Simulation summary

At the r2SCAN+U and HSE06 level, AgW(PO₄)₂ (space group C2/m, #12) shows a high-frequency dielectric constant ε_∞ of 3.21, an ionic contribution to the dielectric constant of 5.57, a refractive index of 1.79, a Δn of 0.121, a normal-incidence reflectance below the band gap of 0.080 and an electronic polarizability of 17.4 Å³ per formula unit.

According to r2SCAN and HSE06, olivine Mn₂GeS₄ has a high-frequency dielectric constant ε_∞ of 6.00, an ionic contribution to the dielectric constant of 6.32, a refractive index of 2.45, a Δn of 0.159, a normal-incidence reflectance below the band gap of 0.177 and an electronic polarizability of 21.1 Å³ per formula unit.

According to HSE06, BaIrF₆ (barium hexafluoroiridate(IV)) (space group R-3, #148) has a high-frequency dielectric constant ε_∞ of 2.60, a refractive index of 1.61, a Δn of 0.062, a normal-incidence reflectance below the band gap of 0.055 and an electronic polarizability of 9.49 Å³ per formula unit.

At the r²SCAN level, Tb₄N₂Se₃ (space group C2/m, #12) shows a high-frequency dielectric constant ε_∞ of 6.49, an ionic contribution to the dielectric constant of 8.82, a refractive index of 2.55, a Δn of 0.120, a normal-incidence reflectance below the band gap of 0.190 and an electronic polarizability of 32.2 Å³ per formula unit.

According to r2SCANh, Sr3WO6 (space group Cc) has a high-frequency dielectric constant ε_∞ of 3.80, a lowest zone-center optical phonon frequency of -23 cm^-1 and a maximum phonon frequency ω_max at Γ (with NAC) of 854 cm^-1.

According to r²SCAN, Ba₂TiGe₂O₈ (barium titanium germanate) (space group P4bm, #100) has a high-frequency dielectric constant ε_∞ of 3.28, an ionic contribution to the dielectric constant of 18.2, a refractive index of 1.81, a Δn of 0.034, a normal-incidence reflectance below the band gap of 0.083 and an electronic polarizability of 21.2 Å³ per formula unit.

At the PBEsol+U, on the structure from r2SCAN+U level, AlW₃O₈ (space group P-1, #2) shows a high-frequency dielectric constant ε_∞ of 5.78.

At the r2SCAN and r2SCAN+rVV10 level, BaY₂S₄ (space group Pnma, #62) shows a high-frequency dielectric constant ε_∞ of 5.48, an ionic contribution to the dielectric constant of 8.36, a refractive index of 2.34, a Δn of 0.060, a normal-incidence reflectance below the band gap of 0.161 and an electronic polarizability of 25.5 Å³ per formula unit.

At the r2SCAN+U and HSE06 level, SrMnTeO6 (space group P312) shows a high-frequency dielectric constant ε_∞ of 3.84, an ionic contribution to the dielectric constant of 6.22, a refractive index of 1.96, a Δn of 0.342, a normal-incidence reflectance below the band gap of 0.105 and an electronic polarizability of 14.1 Å³ per formula unit.

According to HSE06, CuInAl₄S₈ (space group R3m, #160) has a high-frequency dielectric constant ε_∞ of 6.04, a refractive index of 2.46, a Δn of 0.021, a normal-incidence reflectance below the band gap of 0.178 and an electronic polarizability of 38.8 Å³ per formula unit.

According to HSE06, ZnMn3O7·3H2O (space group R-3) has a high-frequency dielectric constant ε_∞ of 4.64, a refractive index of 2.15, a Δn of 0.557, a normal-incidence reflectance below the band gap of 0.134 and an electronic polarizability of 21.8 Å³ per formula unit.

At the r²SCAN level, KCuZrSe₃ (space group Cmcm, #63) shows a high-frequency dielectric constant ε_∞ of 8.79, an ionic contribution to the dielectric constant of 64.6, a refractive index of 2.96, a Δn of 1.148, a normal-incidence reflectance below the band gap of 0.246 and an electronic polarizability of 25.2 Å³ per formula unit.

According to r²SCAN, C₄H₆O₃N₂ (space group P2₁2₁2₁, #19) has a high-frequency dielectric constant ε_∞ of 2.53.

According to HSE06, cubic ruthenium ditelluride has a high-frequency dielectric constant ε_∞ of 14.8, a refractive index of 3.85, a Δn of 0.000, a normal-incidence reflectance below the band gap of 0.345 and an electronic polarizability of 13.1 Å³ per formula unit.

According to r²SCAN, La₃Ge₆N₁₁ (space group P4bm, #100) has a high-frequency dielectric constant ε_∞ of 5.58, an ionic contribution to the dielectric constant of 12.3, a refractive index of 2.36, a Δn of 0.051, a normal-incidence reflectance below the band gap of 0.164 and an electronic polarizability of 40.9 Å³ per formula unit.

At the r²SCAN level, In₆MoO₁₂ (space group R-3, #148) shows a high-frequency dielectric constant ε_∞ of 5.19, an ionic contribution to the dielectric constant of 67.8, a refractive index of 2.28, a Δn of 0.081, a normal-incidence reflectance below the band gap of 0.152 and an electronic polarizability of 32.5 Å³ per formula unit.

According to HSE06, SrCa₂WN₄ (space group Pmn2₁, #31) has a high-frequency dielectric constant ε_∞ of 4.41, a refractive index of 2.10, a Δn of 0.033, a normal-incidence reflectance below the band gap of 0.126 and an electronic polarizability of 17.8 Å³ per formula unit.

At the r²SCAN level, MgZnPdO₄ (space group Imma, #74) shows a high-frequency dielectric constant ε_∞ of 5.78, an ionic contribution to the dielectric constant of 4.89, a refractive index of 2.41, a Δn of 0.396, a normal-incidence reflectance below the band gap of 0.170 and an electronic polarizability of 11.1 Å³ per formula unit.

According to HSE06, NiPdO3 (space group R-3) has a high-frequency dielectric constant ε_∞ of 7.89, a refractive index of 2.81, a Δn of 0.197, a normal-incidence reflectance below the band gap of 0.225 and an electronic polarizability of 8.57 Å³ per formula unit.

According to HSE06, MgMnB2O5 (space group P-1) has a high-frequency dielectric constant ε_∞ of 2.89, a refractive index of 1.70, a Δn of 0.086, a normal-incidence reflectance below the band gap of 0.067 and an electronic polarizability of 8.26 Å³ per formula unit.

According to r2SCAN+U and HSE06, CsCoF₃ (space group C2/m, #12) has a high-frequency dielectric constant ε_∞ of 2.39, an ionic contribution to the dielectric constant of 4.07, a refractive index of 1.55, a Δn of 0.017, a normal-incidence reflectance below the band gap of 0.046 and an electronic polarizability of 6.29 Å³ per formula unit.

At the HSE06 level, PbHfS₃ (space group Pnma, #62) shows a high-frequency dielectric constant ε_∞ of 7.15, a refractive index of 2.67, a Δn of 0.240, a normal-incidence reflectance below the band gap of 0.208 and an electronic polarizability of 19.5 Å³ per formula unit.

At the r²SCAN level, DyCuOSe (space group P4/nmm, #129) shows a high-frequency dielectric constant ε_∞ of 7.04, an ionic contribution to the dielectric constant of 11.3, a refractive index of 2.65, a Δn of 0.199, a normal-incidence reflectance below the band gap of 0.205 and an electronic polarizability of 10.4 Å³ per formula unit.

According to HSE06, C₇H₃N₂NaO₆ (space group P3₁21, #152) has a high-frequency dielectric constant ε_∞ of 2.70, a refractive index of 1.64, a Δn of 0.027, a normal-incidence reflectance below the band gap of 0.059 and an electronic polarizability of 17.7 Å³ per formula unit.